Calculated properties

Q: What does DFT-PBE give for tetragonal LuOsBeSi2 (space group #119)?
A: The cell volume (Z = 2) is 152.9 Å³.

Task: estimate the TPSS result for hexagonal Hf2ZrCr3N6 (space group #189).
Answer: cell volume 121.1 Å³ and number of atoms in the cell 12

Q: What does PET-OMat-S (machine-learned potential) give for tetragonal CsZn4Bi3 (space group #123)?
A: The cell volume (Z = 1) is 254.4 Å³.

Task: estimate the r2SCAN+rVV10 result for PbSnO3 (space group Cmcm).
Answer: cell volume 277.1 Å³ and number of formula units Z 4

Q: What does DFT-r2SCAN give for Fe2PtSe9 (space group P21)?
A: The cell volume (24 atoms) is 489.8 Å³.

Q: What does MACE-MPA-0 (machine-learned potential) give for tetragonal Mg2ZrTiO6 (space group #87)?
A: The cell volume is 236.2 Å³, the number of formula units Z is 2 and the volume per atom is 11.81 Å³.

Task: estimate the PET-OMat-S (machine-learned potential) result for hexagonal LaNiAl (space group #189).
Answer: cell volume (Z = 3) 182.4 Å³ and volume per atom 20.27 Å³

Task: estimate the DFT-PBEsol result for cubic KCdCl3 (space group #221).
Answer: cell volume 137.2 Å³ and number of atoms in the cell 5

Task: estimate the DFT-PBE result for Sc5Pd2Pt8Al5 (space group I4/m).
Answer: cell volume 653.2 Å³, number of atoms in the cell 40 and volume per atom 16.33 Å³

Q: What does r2SCAN+U give for monoclinic Bi3Fe2GaO9 (space group #9)?
A: The cell volume is 745.2 Å³ and the number of atoms in the cell is 60.

Task: estimate the PET-OMAD-S (machine-learned potential) result for monoclinic Sn6Te4Se (space group #5).
Answer: cell volume 647.3 Å³ and number of formula units Z 2

Task: estimate the r2SCAN+D3(BJ) result for tetragonal MgCu2F12 (space group #115).
Answer: cell volume (15 atoms) 189.9 Å³

Task: estimate the r2SCAN+SOC result for orthorhombic MgTiAu4 (space group #65).
Answer: cell volume 202.7 Å³ and number of atoms in the cell 12

Q: What does r2SCAN+rVV10 give for Bi12BO20 (space group I23)?
A: The cell volume (Z = 2) is 988.7 Å³ and the volume per atom is 14.98 Å³.

Task: estimate the PET-OMat-S (machine-learned potential) result for AgAlSe2 (space group Pmn21).
Answer: cell volume 205.6 Å³, number of atoms in the cell 8 and volume per atom 25.70 Å³

Q: What does DFT-PBEsol give for tetragonal Nb2Au (space group #129)?
A: The cell volume is 104.2 Å³ and the number of formula units Z is 2.

Task: estimate the DFT (LDA) result for rhombohedral Al2CS (space group #160).
Answer: cell volume (hexagonal axes) 183.3 Å³ and number of formula units Z 3

Q: What does PET-OMAD-S (machine-learned potential) give for fcc Cu?
A: The cell volume is 45.27 Å³, the number of atoms in the cell is 4 and the volume per atom is 11.32 Å³.

Task: estimate the HSE06+D3 result for monoclinic GaBr2I (space group #12).
Answer: cell volume (16 atoms) 656.5 Å³ and volume per atom 41.03 Å³

Q: What does vdW-DF3-opt1 give for hexagonal Ag2B (space group #194)?
A: The cell volume is 83.49 Å³ and the number of formula units Z is 2.

Q: What does r2SCAN+rVV10 give for orthorhombic La4SbNSe2 (space group #63)?
A: The cell volume (32 atoms) is 917.1 Å³.

Task: estimate the PET-OMAD-S (machine-learned potential) result for hexagonal RbCdP (space group #194).
Answer: cell volume (6 atoms) 176.5 Å³

Task: estimate the DFT (LDA) result for hexagonal WC (space group #187).
Answer: cell volume 20.41 Å³, number of formula units Z 1 and volume per atom 10.20 Å³

Q: What does rev-vdW-DF2 give for trigonal SbSe (space group #164)?
A: The cell volume (Z = 6) is 335.4 Å³ and the volume per atom is 27.95 Å³.

Task: estimate the DFT-PBE result for Cu2Sb-type Fe2As.
Answer: cell volume (Z = 2) 77.90 Å³

Q: What does CHGNet 0.3.0+D3(BJ) (machine-learned potential) give for monoclinic ZnTa2O6 (space group #12)?
A: The cell volume (18 atoms) is 222.0 Å³.

Task: estimate the DFT-r2SCAN result for hexagonal DyMgIn (space group #189).
Answer: cell volume (9 atoms) 226.6 Å³

Task: estimate the DFT-HSE06 result for Zr2Nb2CoIrSi4 (space group C222) (remark: doubtful).
Answer: cell volume (Z = 2) 326.4 Å³

Q: What does rev-vdW-DF2 give for AuPS2 (space group Pm)?
A: The cell volume is 88.56 Å³ and the number of formula units Z is 1.

Task: estimate the B3LYP result for monoclinic ZnWO4 (space group #13).
Answer: cell volume 136.7 Å³ and number of atoms in the cell 12

Task: estimate the DFT-PBEsol result for AgPt (space group P-6m2).
Answer: cell volume (Z = 1) 31.29 Å³

Q: What does DFT-PBEsol give for H-phase Ti2AlC?
A: The cell volume is 108.8 Å³ and the number of formula units Z is 2.